First-principles data

With r2SCAN+rVV10, we obtain for amorphous SiO2-doped Al2O3 (23 mol% SiO2) (remark: a learned potential made the glass) a S_vib(300 K) of 1.56 k_B per atom and a zero-point energy per atom of 93.4 meV per atom.

With r2SCAN+rVV10, we obtain for amorphous Al40Hf36Ta24 oxide (remark: a learned potential made the glass) a S_vib(300 K) of 2.12 k_B per atom and a zero-point energy per atom of 77.2 meV per atom.

Calculations on amorphous SnO2-In2O3-HfO2-ZnO (molar ratio 57.6:13:19.2:10.2) with r2SCAN+rVV10 (remark: a learned potential made the glass) yield a S_vib(300 K) of 2.49 k_B per atom and a zero-point energy per atom of 66.0 meV per atom.

With r2SCAN+rVV10, we obtain for amorphous Si0.79N0.16H0.05 (2.418 g/cc) (remark: a learned potential made the glass) a S_vib(300 K) of 2.07 k_B per atom and a zero-point energy per atom of 78.9 meV per atom.

With r2SCAN, we obtain for amorphous Mo46Ni27W27 (remark: a learned potential made the glass) a S_vib(300 K) of 4.07 k_B per atom and a zero-point energy per atom of 31.1 meV per atom.

With r2SCAN+rVV10, we obtain for amorphous Se79Sb21 a S_vib(300 K) of 5.42 k_B per atom and a zero-point energy per atom of 22.6 meV per atom.

Calculations on amorphous Si0.86Ca0.14O0.59N0.85 with r2SCAN+rVV10 (remark: a learned potential made the glass) yield a S_vib(300 K) of 1.50 k_B per atom and a zero-point energy per atom of 104 meV per atom.

With r2SCAN+rVV10, we obtain for amorphous C86Si14 at 2.737 g/cm³ (remark: a learned potential made the glass) a S_vib(300 K) of 0.832 k_B per atom and a zero-point energy per atom of 149 meV per atom.